Within HSE, rhombohedral IrLiSe2 (No. 166) (remark: doubtful) is found to have a me* of 0.54 mₑ. Within r²SCAN+rVV10, monoclinic CuTlNaBr3 (No. 11) is found to have a me* of 0.58 mₑ. Within r²SCAN, PbB2O3F2 (P31m) is found to have a me* of 1.10 mₑ. Bi2ZnF12 (P-1) was studied in r²SCAN+rVV10, where its me* equals 0.83 mₑ. Within r²SCAN, Na2CaPuO4 (P2/m) is found to have a me* of 5.90 mₑ. Within HSEsol+SOC, monoclinic Ga2InBAs4 (No. 8) is found to have a me* of 0.10 mₑ. tetragonal Bi2Ca2Ra2O (No. 139) was studied in r²SCAN+rVV10, where its me* equals 0.22 mₑ. Ba6AsN2Br3 (C2/m) was studied in r²SCAN+rVV10, where its me* equals 0.70 mₑ. Cs2Cd3Te4 (Ibam) was studied in r²SCAN+rVV10, where its me* equals 0.22 mₑ. rhombohedral BSe (No. 166) (pressurized to 2 GPa) was studied in rev-vdW-DF2, where its me* equals 0.31 mₑ. Within r²SCAN+rVV10, K3Cu3Nb2S8 (C2/c) is found to have a me* of 4.20 mₑ. Within mBEEF, BiZnAsO (R-3m) is found to have a me* of 0.17 mₑ.